formula, case, method, remark, result
body-centered tetragonal In(101)/monoclinic As₂Te₃(100) interface, -, r2SCAN+rVV10 with HSE06 band edges, this method failed a lab check: a barrier's change between two metals on one substrate, electron barrier 0.09 eV; hole barrier 0.58 eV
HfN(100) contact to HfSe₂ monolayer, -, r2SCAN+rVV10 with HSE06 band edges, "this method failed a lab check: a barrier's change between two contacts, against spectra", electron barrier 0.129 eV; hole barrier 1.01 eV
VB₂–H-terminated diamond(111) interface, -, r2SCAN with HSE06 band edges, this method failed its lab check, electron barrier 4.03 eV; hole barrier 1.27 eV
PdSn on H-terminated diamond(001), -, r2SCAN with HSE06 band edges, this method failed its lab check, electron barrier 4.91 eV; hole barrier 0.39 eV
"fcc Au(111)/tetragonal CuAlSe₂(101) interface, fit 3", -, r2SCAN+rVV10 with HSE06 band edges, this method failed a lab check: a barrier's change between two metals on one substrate, electron barrier 1.28 eV; hole barrier 1.03 eV
"IrSi on Si(001), with segregated Te", -, r2SCAN with HSE06 band edges, this method failed its lab check, electron barrier 0.40 eV; hole barrier 0.72 eV
cubic SrMg(100)/orthorhombic MoO₃(100) interface, -, r2SCAN+rVV10 with HSE06 band edges, this method failed a lab check: a barrier's change between two metals on one substrate, electron barrier 0.118 eV; hole barrier 3.09 eV
Pt₂Ge–diamond(110) interface, -, r2SCAN with HSE06 band edges, this method failed its lab check, electron barrier 4.09 eV; hole barrier 1.21 eV
Ir(111) contact to SnS monolayer, -, r2SCAN+rVV10 with HSE06 band edges, "the sheet didn't stay whole; this method failed a lab check: a barrier's change between two contacts, against spectra", electron barrier 0.95 eV; hole barrier 1.188 eV
amorphous Si0.9Ga0.1O1.67N0.19 on monolayer MoTe2, -, r2SCAN with hybrid band edges, a learned potential made the glass; this method failed its lab check, electron barrier 2.144 eV; hole barrier 4.65 eV
I41/amd Sn(100) on Pnma GeS(100), -, r2SCAN+rVV10 with HSE06 band edges, this method failed a lab check: a barrier's change between two metals on one substrate, electron barrier 0.68 eV; hole barrier 1.01 eV
C2/m TaAs2(20-1) on Pnma Sr2Sn(001), -, r2SCAN+rVV10 with HSE06 band edges, this method failed a lab check: a barrier's change between two metals on one substrate, electron barrier 0.61 eV; hole barrier -0.08 eV
fcc Ag(111)/rhombohedral NiTiO₃(0001) interface, -, r2SCAN+rVV10 with HSE06 band edges, this method failed a lab check: a barrier's change between two metals on one substrate, electron barrier 1.73 eV; hole barrier 2.43 eV
TiTe₂ contact to GaTe monolayer, -, r2SCAN+rVV10 with HSE06 band edges, "this method failed a lab check: a barrier's change between two contacts, against spectra", electron barrier 1.31 eV; hole barrier 0.810 eV
O substituting for As at the As-terminated ErAs(001)/GaAs(001) interface, 1.56×10¹⁴ per cm², r²SCAN, the Fermi level reaches a band edge; a lone dopant may differ; an idealized interface; this method failed its lab check on Si and Ge, electron barrier 0.96 eV; hole barrier 0.00 eV
Pu2C3-type Y₂C₃(100)/cubic KNiF₃(100) interface, -, r2SCAN+rVV10 with HSE06 band edges, this method failed a lab check: a barrier's change between two metals on one substrate, electron barrier 2.09 eV; hole barrier 4.16 eV
hexagonal Ti₂AlC(0001)/cubic GeTe(111) interface, -, r2SCAN+rVV10 with HSE06 band edges, this method failed a lab check: a barrier's change between two metals on one substrate, electron barrier 0.01 eV; hole barrier 0.28 eV
tetragonal FeNi(101)/rhombohedral Y₆WO₁₂(101̄1) interface, -, r2SCAN+rVV10 with HSE06 band edges, this method failed a lab check: a barrier's change between two metals on one substrate, electron barrier 0.856 eV; hole barrier 3.56 eV
Lu₂O₃/GaN gate stack, -, r2SCAN with hybrid band edges, a learned potential made the glass; this method failed a lab check: barrier for electrons, electron barrier 1.24 eV
P-6m2 NbN(10-11) on R3m MoS2(0001), -, r2SCAN+rVV10 with HSE06 band edges, this method failed a lab check: a barrier's change between two metals on one substrate, electron barrier 0.55 eV; hole barrier 0.86 eV
orthorhombic Ag₃Sn(100)/rhombohedral SrZrN₂(101̄4) interface, -, r2SCAN+rVV10 with HSE06 band edges, this method failed a lab check: a barrier's change between two metals on one substrate, electron barrier 0.29 eV; hole barrier 0.86 eV
fcc Al(100)/tetragonal InGaAs₂(112) [zincblende (110)] interface, -, r2SCAN+rVV10 with HSE06 band edges, this method failed a lab check: a barrier's change between two metals on one substrate, electron barrier -0.103 eV; hole barrier 0.662 eV
Au(111) contact to ZrS₃ monolayer, -, r2SCAN+rVV10 with HSE06 band edges, "this method failed a lab check: a barrier's change between two contacts, against spectra", electron barrier 0.172 eV; hole barrier 1.85 eV
cubic LaSe(100)/orthorhombic YF₃(010) interface, -, r2SCAN+rVV10 with HSE06 band edges, this method failed a lab check: a barrier's change between two metals on one substrate, electron barrier 1.86 eV; hole barrier 8.45 eV